Computed values

SrFe2(SeO3)4 [P2/m] | r²SCAN+U | free path beyond which half of the heat is carried at 300 K by the Boltzmann equation in r2SCAN+U: 26.3 nm | share of the heat-carrying phonons' scattering that is by four-phonon collisions at 300 K by the Boltzmann equation in r2SCAN+U: 13.5 %